DFT results

[rev-vdW-DF2] Fe2Ca3Si3O12 (space group Ia-3d) (remark: in its own antiferromagnetic order): magnetic moment = 0.00 μB per formula unit
[HSE12s] ZrMnPd6 (space group P4/mmm) (remark: other calculations of this phase find no net moment): magnetic moment = 4.85 μB per formula unit
[r²SCAN+rVV10] Bi2CaSrCs2 (space group Pccm): magnetic moment = 0.00 μB per formula unit
[r²SCAN+rVV10] HgPb7Cs8Br24 (space group P-1): magnetic moment = 0.00 μB per formula unit
[HSE06] BiLi3F6 (space group Fm-3m): magnetic moment = 0.00 μB per formula unit
[r2SCAN] Hf2In2AlC4 (space group P63/mmc): magnetic moment = 0.00 μB per formula unit
[HSE06] LiBO2 (space group Pmc21): magnetic moment = 0.00 μB per formula unit
[r2SCAN] SnMn2Ge (space group P21/m) (remark: the magnetic order is undecided): magnetic moment = 6.34 μB per formula unit
[LAK] L21 VRu2Si (remark: in its own antiferromagnetic order): magnetic moment = 0.00 μB per formula unit
[r2SCAN] WO3 (space group P6): magnetic moment = 0.00 μB per formula unit
[r²SCAN+rVV10] K4HgP2 (space group R-3m): magnetic moment = 0.00 μB per formula unit
[r²SCAN+rVV10] NaAl(CO3)(OH)2 (space group Imma): magnetic moment = 0.00 μB per formula unit
[r2SCAN] Cs2NaFeH6 (space group P-3m1) (remark: other calculations of this phase find no net moment): magnetic moment = 1.0 μB per formula unit
[r2SCAN] NaScSi2O6 (space group C2/c): magnetic moment = 0.00 μB per formula unit
[r2SCAN] Cu2MnIn (space group Fm-3m): magnetic moment = 4.02 μB per formula unit
[optB86b-vdW] Ni2In-type CoMnGe: magnetic moment = 3.05 μB per formula unit
[r2SCAN] PdCuF4 (space group C2/m) (remark: the magnetic order is undecided): magnetic moment = 1.00 μB per formula unit
[revPBE] PbPd2V (space group Fm-3m) (remark: not the ground state): magnetic moment = 2.53 μB per formula unit
[r²SCAN+rVV10] Sb3S4Cl (space group P21): magnetic moment = 0.00 μB per formula unit
[r²SCAN0] Mg8TaO31S7F (space group Cm): magnetic moment = 0.00 μB per formula unit
[SCAN] VNbO4 (space group Cmmm) (remark: other calculations of this phase find no net moment): magnetic moment = 1.93 μB per formula unit
[r2SCAN] W3TiSi2 (space group P4mm): magnetic moment = 0.00 μB per formula unit
[HSEsol] Al4NaAs3Te2 (space group I-4m2): magnetic moment = 0.00 μB per formula unit
[r2SCAN] PtSm2BaO5 (space group P4/mbm) (remark: 4f moments left out): magnetic moment = 0.00 μB per formula unit
[r²SCAN+U+rVV10] FeBr2 (space group Pbcn): magnetic moment = 0.00 μB per formula unit
[r2SCAN] Nb3Mg2La3O14 (space group P1): magnetic moment = 0.00 μB per formula unit
[r2SCAN] FeTaP (space group Pnma): magnetic moment = 0.00 μB per formula unit
[r²SCAN+rVV10] IrEu2Na2 (space group P-3m1) (remark: the magnetic order is undecided): magnetic moment = 0.00 μB per formula unit
[HSE06] FePt3Cu2 (space group P4/mmm) (remark: another spin order may be lower): magnetic moment = 4.35 μB per formula unit
[r2SCAN] MnY2Se4 (space group Fd-3m) (remark: other calculations of this phase find no net moment): magnetic moment = 5.00 μB per formula unit
[PBE] Nb3Ti3Sb2 (space group R32): magnetic moment = 0.00 μB per formula unit
[SCAN] TiBiFe2O6 (space group R3): magnetic moment = 0.04 μB per formula unit